Calculated properties

We ran r2SCAN meta-GGA on Na3Li9As4 in Pm-3m and found that its unit cell volume (16 atoms) is 253.4 Å³.
When monoclinic gallium sesquisulfide is calculated with HSE06 hybrid DFT, the unit cell volume (20 atoms) is 446.4 Å³.
We ran DFT (PBE) on cadmium metasilicate in C2/m, #12 and found that its unit cell volume is 251.0 Å³ and its number of atoms in the cell is 20.
When Sn4Sb in R-3m is calculated with r2SCAN meta-GGA, the unit cell volume (hexagonal axes, Z = 3) is 433.9 Å³ and the volume per atom is 28.93 Å³.